Computed values

According to r2SCAN+rVV10 with HSE06 band edges, Fddd RuAl2(001) on P63/mmc InSe(0001) has a valence band offset ΔEv (positive if lower in InSe) of 1.19 eV and a conduction band offset ΔEc (positive if lower in InSe) of 0.66 eV.

At the r2SCAN+U level, triclinic LiFeV(PO4)2F2 (P1, no. 1) shows an energy above the hull (EAH) of 3 meV/atom and a density of 3.32 g/cm³.

According to r2SCAN+rVV10 with HSE06 band edges, As_{Se} in triclinic Rb3GePSe7 (P-1, no. 2) (site 2i at 0.04 0.93 0.69) has a (0/+1) charge transition level above the VBM of 0.62 eV, a (0/+1) charge transition level below the CBM of 1.88 eV, a (-1/0) charge transition level above the VBM of 1.22 eV and a (-1/0) charge transition level below the CBM of 1.28 eV.

At the r2SCAN+rVV10 shifted to the HSE06 gap level, triclinic C10H10CaO8S2 (P-1, no. 2) shows a refractive index in the long-wavelength limit of 1.74, an optical dielectric constant of 3.04, a refractive index n (λ = 589 nm) of 1.80, a birefringence Δn at long wavelengths of 0.287, a birefringence value (Δn) at λ = 589 nm of 0.342 and an Abbe number (νd) of 17.

According to r2SCAN, rhombohedral Na4Zr2Ge3O12 (R-3c, no. 167) has an elastic stiffness C11 of 192 GPa, an elastic stiffness C12 of 80.8 GPa, an elastic stiffness C13 of 56.9 GPa, an elastic stiffness C33 of 112 GPa, an elastic stiffness C44 of 51.1 GPa and an elastic stiffness C14 of -4.5 GPa.

At the r2SCAN+rVV10 with HSE06 band edges level, the cubic strontium fluoride (111)/monoclinic zirconium trisulfide (001) heterointerface shows a valence band offset ΔEv (positive if lower in ZrS3) of -2.35 eV and a conduction band offset ΔEc (positive if lower in ZrS3) of 4.76 eV.

According to PBEsol+DMFT, Fe5Pb (P4/mmm) has a highest long-lived on-site d-electron moment in the paramagnetic (PM) phase of 2.158 Bohr magnetons and a largest equal-time local magnetic moment of any d shell of 2.547 Bohr magnetons.

At the r2SCAN level, orthorhombic LuRuB4 (Pbam, no. 55) shows an EFG Vzz (Lu) of 7.05 ×10²¹ V/m², a Lu quadrupolar asymmetry parameter ηQ of 0.66, an abs(CQ) for Lu of 595 MHz, a maximum lutetium nuclear quadrupole resonance (NQR) frequency of 122 MHz, an EFG Vzz (Ru) of 4.95 ×10²¹ V/m² and a Ru quadrupolar asymmetry parameter ηQ of 0.55.

According to r2SCANh, monoclinic Zn15PtO16 (Cm, no. 8) has a max. atomic moment of 0.85 Bohr magnetons and a saturation magnetic polarisation Js of 0.00 T.

According to r2SCAN, tetragonal Sr2Ag4AlSn3 (P-4m2, no. 115) has a tin 5p occupation number per atom of 3.4 and a mean energy of the filled tin 5p states measured from the Fermi level of -2.35 eV.

Measurements on CuSCN (β, R3m) find an optical gap of 3.6 eV (p-type, absorption edge at 345 nm, diffuse reflectance). According to LC-ωPBE, orthorhombic copper(I) thiocyanate (CuSCN) (Pbca, no. 61) (on the r2SCAN structure) has a computed VBM–CBM gap of 8.65 eV.

At the HSE06 level, V_{Hg} in monoclinic MgHg2Te3 (Cc, no. 9) (site 4a at 0.0 0.42 1.0) (remark: further charges may be stable) shows a (0/+2) charge transition level above the VBM of 0.19 eV, a (0/+2) charge transition level below the CBM of 0.87 eV, a (-2/0) charge transition level above the VBM of 0.47 eV and a (-2/0) charge transition level below the CBM of 0.58 eV.